DFT-HSE06 predicts that LiCoAsO₄ (P2₁/c, No. 14) has a unit-cell volume (28 atoms) of 305.5 Å³ and a volume per atom of 10.91 Å³.